DFT results

crystal	space group	functional	result
BaPd$_4$Ag$_8$	I4/mmm, No. 139	DFT-r2SCAN	field gradient Vzz (Ba) 1.43 ×10²¹ V/m²; field gradient's asymmetry (Ba) 0.00; quadrupole coupling size (Ba) 8.14 MHz; highest NQR line (Ba) 4.07 MHz; field gradient Vzz (Pd) -6.18 ×10²¹ V/m²; field gradient's asymmetry (Pd) 0.99
SrMg$_2$Ag$_4$	I4/mmm, No. 139	DFT-r2SCAN	field gradient Vzz (Sr) -0.05 ×10²¹ V/m²; field gradient's asymmetry (Sr) 0.00; quadrupole coupling size (Sr) 0.358 MHz; highest NQR line (Sr) 0.060 MHz; field gradient Vzz (Mg) -0.04 ×10²¹ V/m²; field gradient's asymmetry (Mg) 0.00